At the r2SCAN level, Co3ZnO4 (Pmn21) shows a net magnetic moment of 0.00 μB per formula unit.
At the HSE06 level, SnCd2SiN4 (Pmn21) shows a magnetic moment per formula unit of 0.00 μB.
At the r2SCAN level, Co7GeN (F-43m) shows a total magnetic moment of 9.74 μB/formula unit.
At the PBEsol level, Ni2Co (P-3m1) shows a total magnetic moment of 2.99 μB per formula unit.
According to HSE06, Zn2Sb2O7 (Fd-3m) has a net magnetic moment of 0.00 μB/formula unit.
According to PBEsol, BePt4Pd6Co4 (I4/mmm) (remark: the magnetic order is undecided) has a magnetic moment per formula unit of 8.89 μB.
At the r2SCAN+D4 level, P3N3Cl6 (R32) shows a total spin moment of 0.00 μB per formula unit.
At the r2SCAN level, FeGa2Sn (Pnma) shows a magnetic moment of 1.67 μB/formula unit.